Formula; Space group; Case; Method; Median mean free path of heat-carrying phonons [nm]; Median group velocity of heat-carrying phonons [km s⁻¹]; Median phonon scattering time for heat-carrying modes [ps]
orthorhombic SrCaSi; Pnma; at T = 600 K; DFT-r2SCAN; 14; 2.4; 5.4
spinel MgGa2O4; -; at T = 600 K; DFT-r2SCAN; 56; 4.3; 11
tetragonal Gd2Hf2O5S2; I4/mmm; at T = 300 K; DFT-r2SCAN; 50; 2.6; 17
Ag2MnGeS4; I-4; at 300 K; DFT-r2SCAN; 8.8; 1.4; 4.9
orthorhombic ordered Ba0.75Sr0.25S; Cmmm; at T = 300 K; r2SCAN+rVV10; 98; 2.1; 34
rhombohedral ZnSn(BO3)2; R-3; at T = 300 K; DFT-r2SCAN; 40; 3.8; 9.1
monoclinic CuPdP2O7; C2/c; at T = 600 K; DFT-r2SCAN; 13; 2.8; 4.3
orthorhombic CuMnCrS4; Imma; at T = 300 K; DFT-r2SCAN; 170; 3.1; 43